Computed values

We ran PET-OMAD-S (machine-learned potential) on In3PtAu2 in P4/mmm and found that its unit cell volume is 113.8 Å³ and its number of formula units Z is 1.

When Ba2SeTe in No. 123 is calculated with LDA, the cell volume V is 150.5 Å³ and the number of formula units Z is 1.

When Hf2O3(OH)2 in No. 11 is calculated with HSE06, the unit cell volume is 183.6 Å³, the number of atoms in the cell is 18 and the volume per atom is 10.20 Å³.

We ran r2SCAN on KRbLaSbSe4 in No. 10 and found that its conventional cell volume is 256.3 Å³ and its number of formula units Z is 1.

When AgGaTe2 in No. 115 is calculated with PET-MAD-S 1.6 (machine-learned potential), the unit-cell volume (4 atoms) is 123.1 Å³.

We ran r2SCAN on ordered Mg0.5Cd0.5SiP2 in No. 82 and found that its unit cell volume is 335.9 Å³ and its number of atoms in the cell is 16.

When TiSiC2 in P-4m2 is calculated with PBE, the volume of the unit cell is 47.52 Å³, the number of atoms in the cell is 4 and the volume per atom is 11.88 Å³.

When MnIn14GeTe8Se16 in No. 8 is calculated with r2SCAN+rVV10, the unit cell volume (80 atoms) is 2656 Å³.

We ran r2SCAN+rVV10 on Y2RuSi3 in No. 191 and found that its cell volume is 227.3 Å³, its number of atoms in the cell is 12 and its volume per atom is 18.94 Å³.

We ran revPBE on PbAl2Te4 in No. 97 and found that its volume of the unit cell (Z = 2) is 478.6 Å³.

We ran PBE+D3(BJ) on SnPtS2Se2 in No. 6 and found that its volume of the conventional unit cell (12 atoms) is 257.2 Å³.

We ran r2SCAN on Sr2Au4In3Bi in No. 115 and found that its volume of the unit cell is 259.2 Å³ and its number of formula units Z is 1.

When In2YAlN4 in No. 40 is calculated with LDA, the cell volume is 457.8 Å³ and the number of formula units Z is 4.

When In4TeSeS2 in No. 156 is calculated with PET-MAD-S 1.6+D3(BJ) (machine-learned potential), the cell volume is 233.7 Å³ and the number of formula units Z is 1.

We ran r2SCAN+rVV10 on WAsO4 in No. 1 and found that its unit cell volume (72 atoms) is 1076 Å³.

We ran AM05 on Ir8CoRu in No. 83 and found that its unit-cell volume is 135.3 Å³ and its number of formula units Z is 1.